DFT results

Crystal; Symmetry; Functional; Result
tetragonal BaGa2Ir2; No. 139; DFT (r2SCAN); maximum ρλ over the transport axes 43.8 ×10⁻¹⁶ Ω m²
tetragonal CrVW; No. 107; DFT (r2SCAN); maximum ρλ over the transport axes 11.1 ×10⁻¹⁶ Ω m²
monoclinic As2Sc5; No. 15; DFT (r2SCAN); "maximum ρλ over the transport axes 44.3 ×10⁻¹⁶ Ω m²; degree of transport spin polarisation -2 %"
orthorhombic AlB4Nb; No. 71; DFT (r2SCAN); maximum ρλ over the transport axes 15.9 ×10⁻¹⁶ Ω m²
tetragonal CrF2SeSn; No. 123; DFT (r2SCAN); "maximum ρλ over the transport axes 78.1 ×10⁻¹⁶ Ω m²; degree of transport spin polarisation 99 %"
Ag2InSe3; Fdd2; r2SCAN+rVV10; maximum ρλ over the transport axes 46.3 ×10⁻¹⁶ Ω m²
monoclinic Ir3Mo4Rh2; No. 12; DFT (r2SCAN); maximum ρλ over the transport axes 12.4 ×10⁻¹⁶ Ω m²
tetragonal Ir9ZnZr2; No. 123; DFT (r2SCAN); maximum ρλ over the transport axes 18.3 ×10⁻¹⁶ Ω m²
hexagonal IrLaSb; No. 189; DFT (r2SCAN); maximum ρλ over the transport axes 41.7 ×10⁻¹⁶ Ω m²
tetragonal Nb3Si4Y2; No. 92; DFT (r2SCAN); maximum ρλ over the transport axes 62.0 ×10⁻¹⁶ Ω m²
trigonal Al2Ni2Zn; No. 164; DFT (r2SCAN); maximum ρλ over the transport axes 12.4 ×10⁻¹⁶ Ω m²
orthorhombic Fe3Si4Ti2; No. 64; DFT (r2SCAN); "maximum ρλ over the transport axes 46.6 ×10⁻¹⁶ Ω m²; degree of transport spin polarisation 0.0 %"